HfO2 (Pca21), F on O's site next to La on Hf's site by HSE06 => binding energy Eb for EF = Ev + Eg/2 (isolated defects minus complex) 0.37 eV, binding energy Eb for neutral pair from neutral constituents (isolated defects minus complex) 5.27 eV
HZO (HfZrO4) (Pc, #7), nearest-neighbor Vac(Hf)–F(O) pair, ordered alloy by r²SCAN (remark: the host may rearrange around F_O–v_Hf(0); F_O–v_Hf can rearrange into a lower defect; the host may rearrange around v_Hf(-1); v_Hf can rearrange into a lower defect) => binding energy Eb for (F(O)-Vac(Hf))^{×} from F(O)^{•} + Vac(Hf)′ (isolated defects minus complex) 0.88 eV
C-type yttrium oxide, nearest-neighbor Vac(Y)–F(O) pair by PBE0 (remark: the host may rearrange around F_O–v_Y(+2); the host may rearrange around v_Y(+1)) => binding energy Eb for (F(O)-Vac(Y))^{••} from F(O)^{•} + Vac(Y)^{•} (isolated defects minus complex) 0.71 eV
α-Al2O3 (R-3c), F on O's site next to Ge on Al's site by PBE0 => binding energy Eb for (F(O)-Ge(Al))^{••} from F(O)^{•} + Ge(Al)^{•} (isolated defects minus complex) -0.63 eV, binding energy Eb for (F(O)-Ge(Al))^{×} from F(O)^{•} + Ge(Al)′ (isolated defects minus complex) 1.37 eV
α-quartz silica, nearest-neighbor F(i)–C(Si) pair by r²SCAN (remark: C_Si–F_i(+1) can rearrange into a lower defect; C_Si–F_i can rearrange into a lower defect; F_i(+1) can rearrange into a lower defect; F_i can rearrange into a lower defect) => binding energy Eb for (C(Si)-F(i))^{•} from C(Si)^{×} + F(i)^{•} (isolated defects minus complex) 1.90 eV
alpha-quartz germanium dioxide, nearest-neighbor Y(Ge)–Al(Ge) pair by HSE06 (remark: Al_Ge–Y_Ge can rearrange into a lower defect; the host may rearrange around Al_Ge–Y_Ge(+2); Y_Ge can rearrange into a lower defect; the host may rearrange around Y_Ge(+2); a lower state of Y_Ge(+2) may be missing) => binding energy Eb for (Al(Ge)-Y(Ge))^{••} from Al(Ge)^{×} + Y(Ge)^{••} (isolated defects minus complex) 0.61 eV
IGZO (InGaZnO4) (P2/m, #10), nearest-neighbor H(i)–Vac(In) pair, ordered alloy by PBE0 (remark: the host may rearrange around v_In–H_i(+1); the host may rearrange around v_In(0)) => binding energy Eb for (Vac(In)-H(i))^{•} from Vac(In)^{×} + H(i)^{•} (isolated defects minus complex) 1.64 eV
c-silicon, nearest-neighbor Vac(Si)–In(Si) pair by HSE06 => binding energy Eb for (In(Si)-Vac(Si))^{•} from In(Si)^{×} + Vac(Si)^{•} (isolated defects minus complex) 2.63 eV, binding energy Eb for (In(Si)-Vac(Si))^{×} from In(Si)′ + Vac(Si)^{•} (isolated defects minus complex) 2.41 eV, binding energy Eb for (In(Si)-Vac(Si))′ from In(Si)′ + Vac(Si)^{×} (isolated defects minus complex) 1.95 eV, binding energy Eb for (In(Si)-Vac(Si))′′ from In(Si)′ + Vac(Si)′ (isolated defects minus complex) 1.56 eV
monoclinic zirconia (P2_1/c, #14), nearest-neighbor F(i)–N(O) pair by HSE06 (remark: N_O–F_i(+6) can rearrange into a lower defect; the host may rearrange around N_O–F_i(+6); N_O–F_i(+6) may not be converged; N_O–F_i can rearrange into a lower defect; F_i(+1) can rearrange into a lower defect; F_i can rearrange into a lower defect) => binding energy Eb for (N(O)-F(i))^{••••••} from N(O)^{•••••} + F(i)^{•} (isolated defects minus complex) 1.60 eV
wurtzite zinc oxide, nearest-neighbor Na(Zn)–Na(Zn) pair by HSE06 (remark: a level of Na_Zn may be missing) => binding energy Eb for p-type limit, EF = Ev (isolated defects minus complex) 0.47 eV, binding energy Eb for EF = Ev + Eg/2 (isolated defects minus complex) -0.57 eV, binding energy Eb for n-type limit, EF = Ec (isolated defects minus complex) -0.57 eV, binding energy Eb for neutral pair from neutral constituents (isolated defects minus complex) 0.47 eV
4H-silicon carbide, nearest-neighbor Vac(Si)–As(Si) pair by HSE06 (remark: As_Si–v_Si can rearrange into a lower defect; v_Si(-4) may not be converged; v_Si can rearrange into a lower defect) => binding energy Eb for n-type limit, EF = Ec (isolated defects minus complex) 1.84 eV
monoclinic gallium oxide, nearest-neighbor S(O)–In(Ga) pair by HSE06 => binding energy Eb for EF = Ev + Eg/2 (isolated defects minus complex) -0.10 eV, binding energy Eb for n-type limit, EF = Ec (isolated defects minus complex) -0.10 eV, binding energy Eb for neutral pair from neutral constituents (isolated defects minus complex) -0.10 eV
Si2N2O (Cmc21), P on Si's site next to P on Si's site by PBE0 => binding energy Eb for (P(Si)-P(Si))^{••} from P(Si)^{•} + P(Si)^{•} (isolated defects minus complex) -0.86 eV, binding energy Eb for (P(Si)-P(Si))^{×} from P(Si)′ + P(Si)^{•} (isolated defects minus complex) 1.89 eV, binding energy Eb for (P(Si)-P(Si))′′ from P(Si)′ + P(Si)′ (isolated defects minus complex) 0.28 eV
zinc-blende CdTe (F-43m), vacancy of Te next to a vacancy of Te by r²SCAN => binding energy Eb for (Vac(Te)-Vac(Te))^{••••} from Vac(Te)^{••} + Vac(Te)^{••} (isolated defects minus complex) -1.00 eV, binding energy Eb for (Vac(Te)-Vac(Te))^{••} from Vac(Te)^{×} + Vac(Te)^{••} (isolated defects minus complex) 0.41 eV, binding energy Eb for (Vac(Te)-Vac(Te))^{×} from Vac(Te)^{×} + Vac(Te)^{×} (isolated defects minus complex) 0.44 eV
α-tin monoxide (P4/nmm, #129), nearest-neighbor Na(Sn)–N(O) pair by HSE06 => binding energy Eb for (N(O)-Na(Sn))′′ from N(O)′ + Na(Sn)′ (isolated defects minus complex) -0.77 eV
diamond-cubic Ge (Fd-3m), As on Ge's site next to interstitial F by HSE06 => binding energy Eb for (As(Ge)-F(i))^{×} from As(Ge)^{•} + F(i)′ (isolated defects minus complex) 0.46 eV